Simulation summary

K₂MoO₆Se [P2₁/c, no. 14]
functional: r²SCAN
shortest Se–O bond length: 1.66 Å
shortest Mo–O bond length: 1.74 Å
shortest K–O bond length: 2.68 Å